{"compound": "triclinic monobasic potassium phosphate", "space_group": "P-1", "method": "r²SCAN", "CBM effective mass [m_0]": 0.53}
{"compound": "orthorhombic barium indium gallium sulfide (Ba₂InGaS₅)", "space_group": "Cmc2₁", "method": "r²SCAN+rVV10", "elastic constant C44 [GPa]": 19.3, "elastic constant C55 [GPa]": 35.6, "elastic constant C66 [GPa]": 29.8}
{"compound": "monoclinic Cu₂HgSiTe₃S", "space_group": "Cm", "method": "r²SCAN+rVV10 shifted to the HSE06 gap", "theoretical absorption onset relative to the band gap [eV]": 0.20, "direct absorption onset at α = 10 μm⁻¹ [eV]": 1.95, "direct optical absorption coefficient α at λ = 589 nm [per μm]": 15, "theoretical maximum power conversion efficiency of a 0.5 μm thick solar cell from direct absorption [%]": 22.8}
{"compound": "trigonal BaCa₂MgSnSiO₈", "space_group": "P3", "method": "r²SCAN", "CBM effective mass [m_0]": 0.54}
{"compound": "rhombohedral magnesium cadmium zinc oxide (MgCd₂Zn₂O₅)", "space_group": "R3m", "method": "r²SCAN", "CBM effective mass [m_0]": 0.17}
{"compound": "monoclinic SrMoON₂", "space_group": "P2₁/c", "method": "r²SCAN", "energy above the convex hull [meV atom⁻¹]": 6, "energy of cohesion [eV/atom]": 5.43, "crystallographic density Dx [g/cm^3]": 5.74}
{"compound": "Au(100)/SnO₂(110)", "method": "r²SCAN+rVV10", "remark": "this method failed a lab check: work of separation", "interface separation energy [J/m2]": 1.19}
{"compound": "monoclinic CuFeGe₂O₆", "space_group": "C2/c", "method": "r²SCAN+U", "average volume per atom [Å3/atom]": 11.4}
{"compound": "FeS6F2", "space_group": "P-1", "system": "(001) surface, ending in F over Fe, from the bulk band edges", "method": "HSE06", "E_vac − E_VBM [eV]": 6.38}
{"compound": "monoclinic CaGe₂VO₇", "space_group": "C2", "method": "r²SCAN+U", "barrier height for polarisation switching, upper bound [meV atom⁻¹]": 365}
{"compound": "Ca3ZnAl3Ge2", "space_group": "P-62m", "method": "HSE12s+SOC", "electronic DOS in a window of about ±0.4 eV centered on the Fermi energy [states/eV per atom]": 0.267}
{"compound": "rhombohedral BiSb₃Te₆", "space_group": "R3m", "system": "Te-site vacancy (V_Te), Wyckoff site 3a, x = 0, y = 0, z = 0.91", "method": "r²SCAN+rVV10 with HSE06 band edges", "remark": "further charges may be stable", "0–0 transition energy for electron capture starting from charge state +1 [eV]": 0.32, "Franck–Condon shift for electron capture at charge +1 [eV]": 0.18, "⟨ħω⟩ (e⁻ capture, initial q = +1) [meV]": 10, "HR factor S, lower limit (e⁻ capture, charge state +1)": 16.8, "classical barrier for nonradiative electron capture in the +1 charge state [eV]": 0.03}